Simulation summary

Mn2Fe2PdNi (P2/m) by DFT-LDA → magnetic moment 0.14 μB/formula unit
β-FeB (Pnma) by BEEF-vdW (remark: in its own antiferromagnetic order) → total magnetic moment per formula unit 0.00 μB
Zn8Ga3CrO8N4 (P1) by r2SCAN meta-GGA → magnetic moment 0.00 μB/formula unit
Bi3PdGe2Sb3O18 (P312) by r2SCAN+rVV10 → total spin moment 0.00 μB per formula unit
LaPtPO (C2/c) by r2SCAN+rVV10 → magnetic moment 0.00 μB/formula unit
ZnIn3AsSe4 (P1) by r2SCAN+rVV10 → magnetic moment 0.00 μB/formula unit
Pb2SbCl (P-6m2) by r2SCAN+rVV10 → total magnetization per formula unit 0.00 Bohr magnetons
Li2PdTeO6 (R3) by r2SCAN meta-GGA → net magnetic moment 0.00 μB/formula unit
VFe4Pd (F-43m) by rev-vdW-DF2 (remark: doubtful) → net moment per formula unit 5.76 μB
Magnéli phase V5O9 by DFT (PBE) → total magnetization per formula unit 7.0 Bohr magnetons
MnAgAu2S4 (I-42m) by DFT-LDA (remark: another spin order may be lower) → total magnetization per formula unit 1.81 Bohr magnetons
Ba4LaZr3O12 (Im-3m) by r2SCAN meta-GGA → total spin moment 1.0 μB/formula unit
VW3Se5Te3 (P3m1) by HSE06 hybrid DFT (remark: another spin order may be lower) → total magnetic moment 1.74 μB/formula unit
post-perovskite NaCoF3 by r2SCAN+U → net moment 0.00 μB/formula unit
Na7O3(OH) (R3m) by r2SCAN meta-GGA → net moment per formula unit 0.00 μB
NaAuTe (P63/mmc) by HSE06+D3 → total magnetization per formula unit 0.00 Bohr magnetons
Cs2HgInBr6 (Fm-3m) by r2SCAN meta-GGA → total magnetic moment per formula unit 0.00 μB
Ba2FePbF6 (P4/mmm) by HSE06 hybrid DFT (remark: another spin order may be lower) → total spin moment 4.22 μB per formula unit
Cs3BAsP (Cc) by HSE06 hybrid DFT → net magnetic moment 0.00 μB per formula unit
Ir2AsO5 (Pnma) by r2SCAN meta-GGA → net moment per formula unit 0.00 μB
NpCuS2 (P21/c) by OFR2 → total magnetization 4.0 μB per formula unit
ScIn3N4 (Cm) by r2SCAN meta-GGA → magnetic moment 0.00 μB/formula unit
LaRh6Sb4 (P-6m2) by r2SCAN+rVV10 → total spin moment per formula unit 0.00 μB
EuHfO3 (Imma) by r2SCAN+rVV10 (remark: the magnetic order is undecided) → total magnetic moment 7.0 μB per formula unit